Q: What does DFT-r2SCAN give for Mo$_3$OS$_3$ in R$\bar{3}$?
A: The net magnetisation per formula unit is 0.00 Bohr magnetons.

Q: What does DFT-r2SCAN give for Ba$_6$CuNi in P$\bar{3}$1c?
A: The net magnetisation per formula unit is 0.45 Bohr magnetons.